Calculated properties

1. SnZr2 (space group P63/mmc, #194): HISS unit cell volume 130.7 Å³, number of atoms in the cell 6
2. SnCu2Te3 (space group Cmc21, #36): GGA-PBEsol unit cell volume 672.5 Å³, number of formula units Z 4